First-principles data

## tetragonal ordered Mg0.5Cd0.5S (space group I-42d)
r²SCAN results
unit cell volume (16 atoms): 383.4 Å³

## rhombohedral BaSr2Y4O9 (space group R3)
SevenNet-l3i5 (machine-learned potential) results
unit-cell volume (hexagonal axes, 48 atoms): 812.3 Å³

## rhombohedral Rh3Cu3Al2 (space group R-3m)
SevenNet-l3i5 (machine-learned potential) results
unit cell volume (hexagonal axes, Z = 3): 325.3 Å³

## tetragonal ZrNiCuSi2 (space group I-4m2)
HSE results
unit cell volume: 138.6 Å³
number of atoms in the cell: 10
volume per atom: 13.86 Å³

## Cd3Hg2ZnTe6 (space group P3m1)
HSE results
cell volume V: 411.7 Å³
number of formula units Z: 1
volume per atom: 34.31 Å³

## trigonal In2PBi (space group P3m1)
GGA-PBEsol results
cell volume V: 249.5 Å³
number of formula units Z: 2

## AgPb4O4Cl (space group P4/n)
r2SCAN+rVV10 results
unit cell volume (Z = 2): 415.8 Å³
volume per atom: 20.79 Å³

## trigonal PtMo2S3Se3 (space group P3m1)
GFN1-xTB (tight binding) results
remark: doubtful: it relaxed to a cell whose proportions differ from the given one's by over 8%
volume of the unit cell: 167.3 Å³
number of formula units Z: 1
volume per atom: 18.59 Å³

## trigonal Na8Tl6Co2O9 (space group P-3)
PBE+U results
volume of the conventional unit cell (Z = 1): 473.2 Å³

## rhombohedral ordered Cs0.5Rb0.5H (space group R-3m)
GGA-PBEsol results
volume of the unit cell (hexagonal axes): 336.4 Å³
number of atoms in the cell: 12

## CuPt-ordered InP0.5As0.5 (space group R3m)
PBE+D3 results
unit-cell volume (hexagonal axes): 331.7 Å³
number of atoms in the cell: 12
volume per atom: 27.64 Å³

## cubic barium zirconate (space group Pm-3m)
WC results
volume of the conventional unit cell (Z = 1): 73.33 Å³
volume per atom: 14.67 Å³

## tetragonal ScRh2PtB (space group P4/mmm)
r²SCAN results
unit cell volume: 70.23 Å³
number of atoms in the cell: 5

## monoclinic Hg4SnTe4Se (space group Cm)
r²SCAN results
cell volume (Z = 2): 704.4 Å³

## cubic tantalum monoboride (TaB) (space group Fm-3m)
GGA-PBE results
unit cell volume: 97.12 Å³
number of formula units Z: 4
volume per atom: 12.14 Å³

## Co2Ti3Ge4 (space group C2/m)
PET-OMat-S (machine-learned potential) results
volume of the conventional unit cell (18 atoms): 267.6 Å³
volume per atom: 14.87 Å³